Calculated properties

We ran r²SCAN+rVV10 on amorphous As–Te–Se (5 at.% As, 27 at.% Te and 68 at.% Se) (remark: a learned potential made the glass) and found that its harmonic heat capacity (100 K) is 0.208 J/(g K), its harmonic heat capacity (150 K) is 0.237 J/(g K), its harmonic heat capacity (200 K) is 0.251 J/(g K), its harmonic heat capacity (250 K) is 0.257 J/(g K), its harmonic heat capacity (300 K) is 0.261 J/(g K) and its harmonic heat capacity (400 K) is 0.266 J/(g K).

We ran r²SCAN+rVV10 on amorphous Ga–Se–S (12 at.% Ga, 53 at.% Se and 35 at.% S) (remark: a learned potential made the glass) and found that its harmonic heat capacity (500 K) is 0.394 J/(g K) and its harmonic heat capacity (600 K) is 0.398 J/(g K).

When amorphous Ga40In31Hf29 oxide is calculated with r²SCAN+rVV10 (remark: a learned potential made the glass), the harmonic heat capacity (500 K) is 0.417 J/(g K) and the harmonic heat capacity (600 K) is 0.430 J/(g K).

When amorphous HfYAlTiOx (Hf:Y:Al:Ti = 54:24:11:11) is calculated with r²SCAN+rVV10 (remark: a learned potential made the glass), the harmonic heat capacity (100 K) is 0.138 J/(g K), the harmonic heat capacity (150 K) is 0.211 J/(g K), the harmonic heat capacity (200 K) is 0.268 J/(g K), the harmonic heat capacity (250 K) is 0.311 J/(g K), the harmonic heat capacity (300 K) is 0.342 J/(g K) and the harmonic heat capacity (400 K) is 0.382 J/(g K).

When amorphous Ta71Bi29 oxide is calculated with r²SCAN+rVV10 (remark: a learned potential made the glass), the harmonic heat capacity (500 K) is 0.318 J/(g K) and the harmonic heat capacity (600 K) is 0.328 J/(g K).

We ran r²SCAN+rVV10 on amorphous indium tin gallium oxide (In0.54Sn0.32Ga0.14O1.66) (remark: a learned potential made the glass) and found that its harmonic heat capacity (500 K) is 0.439 J/(g K) and its harmonic heat capacity (600 K) is 0.452 J/(g K).

We ran r²SCAN+rVV10 on amorphous C65H21Si14 at 1.864 g/cm³ (remark: a learned potential made the glass) and found that its harmonic heat capacity (100 K) is 0.223 J/(g K), its harmonic heat capacity (150 K) is 0.392 J/(g K), its harmonic heat capacity (200 K) is 0.559 J/(g K), its harmonic heat capacity (250 K) is 0.717 J/(g K), its harmonic heat capacity (300 K) is 0.863 J/(g K) and its harmonic heat capacity (400 K) is 1.11 J/(g K).

When amorphous indium zinc oxide (In0.65Zn0.35O1.325) is calculated with r²SCAN+rVV10 (remark: a learned potential made the glass), the harmonic heat capacity (500 K) is 0.448 J/(g K) and the harmonic heat capacity (600 K) is 0.460 J/(g K).